Computed values

the study of a defect (r2SCAN+rVV10, along one configuration coordinate) run on Ag2CdSnSe2S2 (space group C2, #5), rhodium-for-tin substitution (Rh(Sn)) finished: FWHM of the defect emission band at 300 K = 0.22 eV, Huang-Rhys factor of the defect = 9.0